First-principles data

According to r²SCAN+rVV10 with HSE06 band edges, P42/mnm ZnF2(101) on I-42d CaGeN2(100), fit 2 has a VBO (ZnF2 relative to CaGeN2) of -2.81 eV and a CBO (ZnF2 relative to CaGeN2) of -0.668 eV. According to r²SCAN+rVV10 with HSE06 band edges, I4/mmm Cs2HgO2(001) on P42/mnm MgF2(100) has a VBO (Cs2HgO2 relative to MgF2) of 8.00 eV and a CBO (Cs2HgO2 relative to MgF2) of 1.78 eV. According to r²SCAN+rVV10 with HSE06 band edges, an orthorhombic GeF2(100)/orthorhombic perovskite NaMgF3(010) junction has a VBO (GeF2 relative to NaMgF3) of 2.96 eV and a CBO (GeF2 relative to NaMgF3) of -1.51 eV. At the r²SCAN+rVV10 with HSE06 band edges level, P-3m1 AgScSe2(10-10) on Pnma SrIn2O4(100) shows a VBO (AgScSe2 relative to SrIn2O4) of 2.29 eV and a CBO (AgScSe2 relative to SrIn2O4) of 0.15 eV. At the r²SCAN+rVV10 with HSE06 band edges level, an orthorhombic CaCl2(110)/rhombohedral FeBO3(0001) junction shows a VBO (CaCl2 relative to FeBO3) of 0.79 eV and a CBO (CaCl2 relative to FeBO3) of 4.11 eV. According to r²SCAN+rVV10 with HSE06 band edges, a tetragonal KrF2(112)/rhombohedral KNdS2(10-14) junction, fit 2 (remark: 4f levels left out) has a VBO (KrF2 relative to KNdS2) of -1.09 eV and a CBO (KrF2 relative to KNdS2) of 0.480 eV. According to r²SCAN+rVV10 with HSE06 band edges, Cmce P(010) on P21/c ZrO2(11-1) has a VBO (P relative to ZrO2) of 3.22 eV and a CBO (P relative to ZrO2) of -1.59 eV. According to r²SCAN+rVV10 with HSE06 band edges, a cubic LaN(100)/rhombohedral RbLaO2(0001) junction, fit 2 has a VBO (LaN relative to RbLaO2) of -0.305 eV and a CBO (LaN relative to RbLaO2) of -4.41 eV. According to r²SCAN+rVV10 with HSE06 band edges, I-4 ZnAl2Te4(100) on Fd-3m ZnGa2O4(100) has a VBO (ZnAl2Te4 relative to ZnGa2O4) of 3.81 eV and a CBO (ZnAl2Te4 relative to ZnGa2O4) of 1.59 eV. According to r²SCAN+rVV10 with HSE06 band edges, a cubic Si(111)/tetragonal SrAu2O4(110) junction has a VBO (Si relative to SrAu2O4) of 1.32 eV and a CBO (Si relative to SrAu2O4) of -0.696 eV. According to r²SCAN+rVV10, a tetragonal ZnSiAs2(100)/cubic ZnS(100) junction, fit 2 (remark: not checked against measurements) has a VBO (ZnSiAs2 relative to ZnS) of 0.97 eV and a CBO (ZnSiAs2 relative to ZnS) of -0.41 eV. According to r²SCAN+rVV10 with HSE06 band edges, R-3m Sr2NBr(0001) on P21/m PbTi3O7(001) has a VBO (Sr2NBr relative to PbTi3O7) of 0.71 eV and a CBO (Sr2NBr relative to PbTi3O7) of 0.30 eV. At the r²SCAN+rVV10 with HSE06 band edges level, Cmc21 BaZnF4(010) on I-42d CuGaSe2(101) shows a VBO (BaZnF4 relative to CuGaSe2) of -4.02 eV and a CBO (BaZnF4 relative to CuGaSe2) of 1.78 eV. According to r²SCAN+rVV10 with HSE06 band edges, a trigonal SrMg2Sb2(0001)/rhombohedral RbErS2(0001) junction (remark: 4f levels left out) has a VBO (SrMg2Sb2 relative to RbErS2) of -0.94 eV and a CBO (SrMg2Sb2 relative to RbErS2) of -2.81 eV. According to HSE06, a tetragonal AgAlS2(101)/tetragonal MgSiAs2(101) junction, fit 2 (remark: this method missed its lab check) has a VBO (AgAlS2 relative to MgSiAs2) of -0.55 eV and a CBO (AgAlS2 relative to MgSiAs2) of 0.88 eV. At the r²SCAN+rVV10 with HSE06 band edges level, a cubic GaAs(100)/tetragonal MgF2(100) junction shows a VBO (GaAs relative to MgF2) of 6.77 eV and a CBO (GaAs relative to MgF2) of -1.55 eV. At the r²SCAN+rVV10 with HSE06 band edges level, a cubic KTaO3(100)/tetragonal SrS2(112) junction shows a VBO (KTaO3 relative to SrS2) of -2.61 eV and a CBO (KTaO3 relative to SrS2) of -1.55 eV. According to r²SCAN+rVV10 with HSE06 band edges, F-43m ZnTe(110) on Fm-3m CaF2(110) has a VBO (ZnTe relative to CaF2) of 5.30 eV and a CBO (ZnTe relative to CaF2) of -2.16 eV. At the r²SCAN+rVV10 with HSE06 band edges level, a cubic ZnGa2O4(100)/cubic InP(100) junction, fit 2 shows a VBO (ZnGa2O4 relative to InP) of -2.48 eV and a CBO (ZnGa2O4 relative to InP) of 0.560 eV. According to r²SCAN+rVV10 with HSE06 band edges, P-3m1 Nd2O2S(0001) on Fd-3m Si(111), fit 2 (remark: 4f levels left out) has a VBO (Nd2O2S relative to Si) of -2.28 eV and a CBO (Nd2O2S relative to Si) of 0.493 eV. According to r²SCAN+rVV10 with HSE06 band edges, a cubic SrTiO3(100)/half-Heusler LiZnP(110) junction, fit 2 has a VBO (SrTiO3 relative to LiZnP) of -2.85 eV and a CBO (SrTiO3 relative to LiZnP) of -1.36 eV. According to r²SCAN+rVV10 with HSE06 band edges, a cubic ZrO2(110)/orthorhombic OsP2(010) junction has a VBO (ZrO2 relative to OsP2) of -2.57 eV and a CBO (ZrO2 relative to OsP2) of 1.04 eV. According to r²SCAN+rVV10 with HSE06 band edges, P-4m2 AlInP2(001) [zincblende (100)] on Fm-3m YN(100) has a VBO (AlInP2 relative to YN) of 0.44 eV and a CBO (AlInP2 relative to YN) of 1.56 eV. According to r²SCAN+rVV10 with HSE06 band edges, Cmc21 Ca3Ti2O7(100) on P-43m Cu3NbS4(100) has a VBO (Ca3Ti2O7 relative to Cu3NbS4) of -0.45 eV and a CBO (Ca3Ti2O7 relative to Cu3NbS4) of 1.00 eV. At the r²SCAN+rVV10 with HSE06 band edges level, a hexagonal MoTe2(0001)/cubic GeTe(100) junction shows a VBO (MoTe2 relative to GeTe) of -0.76 eV and a CBO (MoTe2 relative to GeTe) of 0.17 eV. According to r²SCAN+rVV10 with HSE06 band edges, a cubic Mg2Sn(110)/cubic BaTe(100) junction has a VBO (Mg2Sn relative to BaTe) of 1.79 eV and a CBO (Mg2Sn relative to BaTe) of -0.216 eV. At the r²SCAN+rVV10 with HSE06 band edges level, a tetragonal ZnGeAs2(110)/tetragonal AlGaAs2(112) [zincblende (110)] junction, fit 2 (remark: not checked against measurements) shows a VBO (ZnGeAs2 relative to AlGaAs2) of 0.38 eV and a CBO (ZnGeAs2 relative to AlGaAs2) of -0.35 eV. According to r²SCAN+rVV10 with HSE06 band edges, Fm-3m SrF2(110) on Fm-3m Rb2TeCl6(110), fit 2 has a VBO (SrF2 relative to Rb2TeCl6) of -2.53 eV and a CBO (SrF2 relative to Rb2TeCl6) of 3.46 eV. At the r²SCAN+rVV10 with HSE06 band edges level, an orthorhombic MoO3(100)/cubic HfO2(110) junction shows a VBO (MoO3 relative to HfO2) of -1.89 eV and a CBO (MoO3 relative to HfO2) of -4.12 eV. At the HSE06 level, I-42d ZnGeAs2(101) on I-42d ZnSnAs2(101), fit 2 (remark: not checked against measurements) shows a VBO (ZnGeAs2 relative to ZnSnAs2) of -0.02 eV and a CBO (ZnGeAs2 relative to ZnSnAs2) of 0.37 eV. According to r²SCAN+rVV10 with HSE06 band edges, a trigonal CaCd2As2(0001)/rhombohedral TlSbTe2(0001) junction has a VBO (CaCd2As2 relative to TlSbTe2) of -0.164 eV and a CBO (CaCd2As2 relative to TlSbTe2) of 0.630 eV. According to r²SCAN+rVV10 with HSE06 band edges, a tetragonal AlInAs2(100) [zincblende (110)]/orthorhombic ScAlN2(010) [wurtzite (10-10)] junction has a VBO (AlInAs2 relative to ScAlN2) of 1.93 eV and a CBO (AlInAs2 relative to ScAlN2) of -0.886 eV.